Computed values

An ultrathin sheet of hexagonal indium zinc sulfide (ZnIn2S4) (P63mc, #186) (1-layer-thick film) was studied in r2SCAN+D3(BJ)-ATM, where its cleaving energy equals 0.50 J/m².

Within r2SCAN linear response, mean field, tetragonal WBO4 (I41/amd, #141) (transition: Néel) is found to have a mean-field T_N from linear-response exchange constants of 224 K.

orthorhombic CsRuCu3As2 (cesium ruthenium copper arsenide) (Pnma, #62) was studied in r2SCAN+rVV10, where its density ρ equals 6.96 g cm⁻³, its energy relative to competing phases equals 104 meV per atom, its E_coh equals 3.91 eV atom⁻¹ and its density of states at the Fermi energy equals 0.32 per eV per atom.

Within PET-OMAD-S (machine-learned potential), TaMo2B6 (R-3m) (remark: doubtful: the cell and its end members may not have kept one structure) is found to have a mixing energy relative to TaB2 and MoB2 in the P6/mmm structure of -0.109 meV per atom.

Within DFT-r2SCAN, monoclinic Cs2FeO3 (cesium iron oxide) (C2/c, #15) is found to have a density ρ of 5.32 g cm⁻³ and an E_coh of 4.02 eV atom⁻¹.

Within DFT-r2SCAN, orthorhombic YbPdAl intermetallic (Cmcm, #63) is found to have a density ρ of 8.58 g cm⁻³, an energy relative to competing phases of 43 meV per atom, an E_coh of 4.05 eV atom⁻¹ and a density of states at the Fermi energy of 0.86 per eV per atom.

Within DFT-r2SCAN, orthorhombic CeNiIn2 intermetallic (Cmcm, #63) is found to have a density ρ of 8.09 g cm⁻³, an E_coh of 3.83 eV atom⁻¹ and a density of states at the Fermi energy of 0.76 per eV per atom.

The (110) surface of AlSb (F-43m) (4.4 Å film) was studied in r2SCAN+D3(BJ), where its γ_surf equals 0.65 J/m².

Within DFT-r2SCAN, stannite Cu2CdSnS4 (I-42m) is found to have a density ρ of 4.76 g cm⁻³, an energy relative to competing phases of 6 meV per atom and an E_coh of 3.52 eV atom⁻¹. In experiments on it, the density is 4.75 g/cm³ (tetragonal).

Within r2SCAN+rVV10, BaCu2S2 (I4/mmm) is found to have a conduction-band effective mass of 0.28 m_e.

rhombohedral scandium triiodide (ScI3) (R-3, #148) was studied in HSE06+D3, where its theoretical smallest direct gap equals 3.23 eV and its density ρ equals 4.96 g cm⁻³. When it is measured, the density is 4.65 g/cm³.

Within DFT-r2SCAN, tetragonal Cd2K2GeAs (P4mm, #99) is found to have a resistivity ρ at 300 K of 27.6 μΩ cm.

Within DFT-PBE, cubic PdAsTe (P213, #198) is found to have a mean atomic volume of 21.9 Å³/atom.

rhombohedral thallium antimony ditelluride (TlSbTe2) (R-3m, #166) was studied in r2SCAN+rVV10, where its theoretical smallest direct gap equals 0.21 eV.

Within DFT-PBEsol, vacancy-ordered double perovskite rubidium hexachloroplatinate(IV) is found to have a lowest zone-centre optic mode frequency (negative when imaginary) of 48.64 cm⁻¹.

Within r2SCAN+rVV10, rhombohedral GaAlF6 (gallium aluminum fluoride) (R-3, #148) is found to have a mean atomic volume of 10.7 Å³/atom.

Within DFT-r2SCAN, orthorhombic LiSi4C2N3 (C2221, #20) is found to have a density ρ of 3.17 g cm⁻³, an energy relative to competing phases of 102 meV per atom and an E_coh of 5.80 eV atom⁻¹.

Within r2SCAN+U, Rb2VF5 (P4/mmm) is found to have an E_f of -3.19 eV atom⁻¹.

tetragonal NbRu2 intermetallic (I4/mmm, #139) was studied in PET-MAD-S 1.6 (machine-learned potential), where its lowest zone-centre optic mode frequency (negative when imaginary) equals 99.80 cm⁻¹.

monoclinic Hf3NaHF12 (C2/c, #15) was studied in DFT-r2SCAN, where its E_f equals -3.56 eV atom⁻¹.

trigonal TaPbSbO6 (P312, #149) was studied in DFT-r2SCAN, where its density ρ equals 7.62 g cm⁻³, its energy relative to competing phases equals 51 meV per atom and its E_coh equals 5.48 eV atom⁻¹.

Within MACE-MPA-0 (machine-learned potential), tetragonal TaZrCN (P4/mmm, #123) is found to have a C44 of 123.4 GPa, a ν (Hill average) of 0.280, an isotropic aggregate VP of 6.983 km/s, a polycrystalline transverse sound velocity of 3.858 km/s and a ΘD (elastic) of 562.6 K.

trigonal AlBNP (P3m1, #156) ((0001)-plane biaxial strain: +1.6%) was studied in DFT-PBEsol, where its strain energy per atom equals 7.525 meV per atom and its ⟨σ∥⟩ (tension positive) equals 6.519 GPa.

Within SCAN, rhombohedral PbMgS2 (lead magnesium sulfide) (R3m, #160) is found to have a theoretical Eg^dir of 1.877 eV.

trigonal Fe3Rh2Sn intermetallic (P-3m1, #164) was studied in r2SCAN+rVV10, where its density ρ equals 9.74 g cm⁻³, its energy relative to competing phases equals 61 meV per atom, its E_coh equals 5.19 eV atom⁻¹ and its density of states at the Fermi energy equals 0.25 per eV per atom.

Within r2SCAN+rVV10, LuHBr (P4/nmm) is found to have a magnetic moment of 0.00 Bohr magnetons per atom.

rhombohedral Na2CaMnCl6 (sodium calcium manganese chloride) (R-3, #148) was studied in r2SCAN+U, where its theoretical smallest direct gap equals 4.85 eV.

Within DFT-r2SCAN, a neutral nitrogen monovacancy (site 2 of 2) in hexagonal Nb5C2N3 (P-6m2, #187) (40-atom supercell, referenced to the pure elements) (remark: doubtful: it includes the strain energy of another functional's geometry) is found to have an E_f of 4.44 eV.

Within GW (G0W0@PBE), hawleyite (cadmium(II) sulfide) is found to have a theoretical E_gap of 1.93 eV. When it is measured, the band gap is 2.42 eV (sphalerite, 298 K).

hexagonal boron orthophosphate (BPO4) (P61, #169) was studied in DFT-r2SCAN, where its density ρ equals 2.71 g cm⁻³, its energy relative to competing phases equals 16 meV per atom and its E_coh equals 5.95 eV atom⁻¹. When BPO4 (high-cristobalite type, I-4) is measured, the density is 2.802 g/cm³ (X-ray density).

Within DFT-PBEsol, MgZn2Se3 (I-4m2) is found to have a unit-cell parameter a of 4.048 angstrom, a lattice parameter c of 17.29 angstrom, a density ρ of 4.595 g cm⁻³ and a mean nearest-neighbour (NN) spacing of 2.469 angstrom.

Within DFT-PBEsol, tetragonal ScInN2 (scandium indium nitride) (P4/mmm, #123) ((001)-plane biaxial strain: -2%) is found to have a unit-cell parameter a of 3.149 angstrom, a lattice parameter c of 4.680 angstrom, a density ρ of 6.719 g cm⁻³, a mean nearest-neighbour (NN) spacing of 2.227 angstrom, a shortest bond length from N to its first coordination sphere of 2.227 angstrom and a maximum first-shell bond length around nitrogen of 2.340 angstrom.